First-principles data

Ga₂HfBr₆ (space group P-31m) by r2SCAN+rVV10 => distance to the next valence band 0.83 eV
Rb2AuSbS4 (space group Pbcm) by r2SCAN+rVV10 => distance to the next valence band 0.00 eV
Mg₂Ge₃O₈ (space group C2/m) by r2SCAN => distance to the next valence band 0.03 eV
Ca₂NbN₃ (space group C2/c) by r2SCAN => distance to the next valence band 0.77 eV
K₅SnSb₃ (space group P2₁/c) by r2SCAN+rVV10 => distance to the next valence band 0.00 eV
BaSrInNbO₆ (space group F-43m) by r2SCAN => distance to the next valence band 0.00 eV
Ag₂BeSiTe₄ (space group I-4) by r2SCAN+rVV10 => distance to the next valence band 0.17 eV
LaH₂At (space group Pmmn) by r2SCAN => distance to the next valence band 0.04 eV
C₃₀H₂₂F₁₀N₂O₄ (space group P-1) by r2SCAN+rVV10 => distance to the next valence band 0.00 eV
Cu₂CdI₃Br (space group Cm) by r2SCAN+rVV10 => distance to the next valence band 0.00 eV
Li₆NI₂Br (space group I4/m) by r2SCAN => distance to the next valence band 0.00 eV
AlPaTiO₆ (space group P-31c) by r2SCAN => distance to the next valence band 0.20 eV
BaCu₂Se₂ (space group Fddd) by r2SCAN => distance to the next valence band 0.03 eV
C₁₀H₁₁N₃O₄ (space group P-1) by r2SCAN+rVV10 => distance to the next valence band 0.11 eV
K₂BiInBr₆ (space group R3) by r2SCAN+rVV10 => distance to the next valence band 1.88 eV
YbAlAsO (space group Pmc21) by r2SCAN => distance to the next valence band 0.00 eV